Simulation summary

[revTPSS] In3GaTe4 [Pmmm]: DOS within ~0.2 eV of EF = 0.446 states/eV per atom
[hybrid DFT (HSE06)] C₉H₂₀Br₄ClN [I4̄]: calculated band-gap energy = 4.0 eV
[r2SCAN+rVV10] O9 Te4 [R3̄]: mean force-constant self-term for Te = 466 N/m, mean force-constant self-term for O = 214 N/m
[DFT (r2SCAN)] TiRu4Si5 [P4/mmm]: bulk modulus K = 223 GPa